Calculated properties

1. AgGa2AsSe2 (I-4m2), electrons: HSE06+SOC 900 K Seebeck coefficient when doped to 1e+18 carriers per cubic centimeter -353 μV/K, 900 K Seebeck coefficient when doped to 1e+19 carriers per cubic centimeter -176 μV/K, 900 K Seebeck coefficient when doped to 1e+20 carriers per cubic centimeter -74 μV/K
2. Cs3HSe2O8 (C2/m): DFT (r2SCAN) formation energy from the elements -1.39 eV atom⁻¹